DFT results

formula & space group & method & remark & low-frequency dielectric constant & observed \\
\hline
ScAl3GeO8 & Cm, #8 & GGA-PBEsol & - & 10.3 & - \\
Na2W2O7 & Cmce & PBE+D3 & D3 may have made this false & 9.2 & static permittivity = 8.1 (ceramic, microwave frequency) \\